We ran r2SCAN+rVV10 on CdZrSnS4 (space group Imma) and found that its crystal density is 4.47 g cm⁻³, its E_hull (compound itself excluded from the hull) is 83 meV/atom, its E_coh is 4.37 eV atom⁻¹ and its N(EF) is 0.16 per eV per atom.

We ran r2SCAN meta-GGA on CrNi2 (space group Cmcm) and found that its crystal density is 8.856 g cm⁻³, its average nearest-neighbour interatomic distance is 2.441 Å, its unit-cell parameter a is 7.360 Å, its lattice constant b is 4.315 Å, its length of lattice vector c is 4.000 Å and its ⟨dNN⟩ (Cr site, 12-fold coordination) is 2.470 Å.

When Ni2Pd8Ag (space group C2/m) is calculated with r2SCAN meta-GGA, the crystal density is 11.2 g cm⁻³.

We ran r2SCAN meta-GGA on BaGe4O9 (barium tetragermanate) (space group P-6c2) and found that its crystal density is 4.78 g cm⁻³, its E_hull (compound itself excluded from the hull) is 22 meV/atom and its E_coh is 5.16 eV atom⁻¹. In experiments on BaGe4O9 (hexagonal), the density is 5.09 g/cm³.